Calculated properties

Calculations on GaKH₂ (#63) with PBEsol on HSE06 bands+SOC yield an electron mobility at 300 K (mean over directions) of 198.4 cm²/(V s) and a hole mobility at 300 K (mean over directions) of 15.85 cm²/(V s).
With PBEsol on HSE06 bands+SOC, we obtain for Zn₂CdMgO₄ (#121) an electron mobility at 300 K (mean over directions) of 188.5 cm²/(V s), an electron mobility at 300 K (in the basal plane) of 192.5 cm²/(V s) and an electron mobility at 300 K (along c) of 180.6 cm²/(V s).
Calculations on IrBa₂H₅ (#107) with PBEsol on HSE06 bands+SOC (remark: doubtful) yield an electron mobility at 300 K (mean over directions) of 17.87 cm²/(V s), an electron mobility at 300 K (in the basal plane) of 17.73 cm²/(V s) and an electron mobility at 300 K (along c) of 18.16 cm²/(V s).